[HSE06] CoAs2O6 (P-31m): computed direct band gap = 4.03 eV, computed fundamental gap including spin–orbit effects = 3.99 eV
[HSE06] CsRu(SO4)2 (R-3): computed direct band gap = 2.72 eV
[HSE06] K2AcIO6 (Fm-3m): computed direct band gap = 4.58 eV, computed fundamental gap including spin–orbit effects = 4.57 eV, computed minimum direct band gap with spin-orbit coupling = 4.60 eV
[HSE06] C8H16B2CaN4 (Ccce): computed direct band gap = 4.27 eV, computed fundamental gap including spin–orbit effects = 4.27 eV
[HSE06] CsTaBr6 (F-43m): computed direct band gap = 2.87 eV, computed fundamental gap including spin–orbit effects = 2.73 eV, computed minimum direct band gap with spin-orbit coupling = 2.73 eV
[r²SCAN+rVV10] C17H20O3 (P-1): computed direct band gap = 3.04 eV
[HSE06] TlCeTe2 (R-3m): computed direct band gap = 1.36 eV
[r²SCAN+U] CuFeV2O7 (C2): computed direct band gap = 0.58 eV
[HSE06] Rb2LiBrF6 (Pmmn): computed direct band gap = 5.12 eV, computed fundamental gap including spin–orbit effects = 5.01 eV
[HSE06] SrAgF5 (C2/c): computed direct band gap = 2.02 eV
[r2SCAN] K2Ca2(SO4)3 (P2_12_12_1): computed direct band gap = 6.51 eV
[r²SCAN+U] Sr2CeUO6 (P2_1/c): computed direct band gap = 1.26 eV, computed fundamental gap including spin–orbit effects = 0.98 eV